Computed values

r2SCAN meta-GGA gives the (110) face of SrY₃In₂ (Pmc2₁, no. 26) (film 14.0 angstroms in thickness) (remark: doubtful: it includes the strain energy of another functional's geometry) a surface energy per unit area of 1.04 J/m2.

r2SCAN meta-GGA gives the (11-23) face of Li₆MgGa₂ (R-3m, no. 166) a surface energy per unit area of 0.69 J/m2.

r2SCAN meta-GGA predicts that the (100) face of Pd₃Te₄ (C2/m, no. 12) (Pd termination above Te) has a surface energy per unit area of 0.28 J/m2.

r²SCAN+rVV10 predicts that the (10-17) surface of La5Sb4S (R-3m) has a surface energy per unit area of 0.80 J/m2.

r2SCAN meta-GGA predicts that the (001) face of Ti₂VB₈ (C2/m, no. 12) has a surface energy per unit area of 2.16 J/m2.

r2SCAN meta-GGA predicts that the (100) face of Sc₇Pd₂Se₂ (Imm2, no. 44) (Sc₇Pd₂Se₂ termination above Sc₇Pd₂Se₂) has a surface energy per unit area of 1.35 J/m2.

r2SCAN meta-GGA gives the (100) face of Ba₄O₃ (Pm-3m, no. 221) a surface energy per unit area of 0.29 J/m2.

r2SCAN meta-GGA gives the (100) face of VMn₂Al₅ (I4/mmm, no. 139) (film 5.7 angstroms in thickness) (remark: doubtful: it includes the strain energy of another functional's geometry) a surface energy per unit area of 1.75 J/m2.

r2SCAN meta-GGA predicts that the (103) surface of Hf2In (I4/mcm) has a surface energy per unit area of 1.59 J/m2.

r2SCAN meta-GGA gives the (102) face of BaAgSF (P4/nmm, no. 129) (AgF termination above BaS) a surface energy per unit area of 0.49 J/m2.

r2SCAN meta-GGA predicts that the (20-21) face of GaTi₃N₂ (P6₃/mmc, no. 194) has a surface energy per unit area of 1.82 J/m2.

r2SCAN meta-GGA gives the (10-14) face of Bi₁₀Te₃ (R-3m, no. 166) a surface energy per unit area of 0.35 J/m2.

r²SCAN+rVV10 predicts that the (2-1-11) face of Tl₂W₃Te₇I₆ (P31m, no. 157) (remark: may be polar) has a surface energy per unit area of 0.17 J/m2.

r2SCAN meta-GGA predicts that the (310) face of Eu₃Ag₂ (P4/mbm, no. 127) (Ag termination above 2 Eu) has a surface energy per unit area of 0.65 J/m2.

r2SCAN meta-GGA predicts that the (110) face of Au₂S (Pn-3m, no. 224) (remark: may be polar) has a surface energy per unit area of 0.83 J/m2.

r²SCAN+rVV10 gives the (001) face of CaAg₂O₄ (I4₁/a, no. 88) a surface energy per unit area of 1.63 J/m2.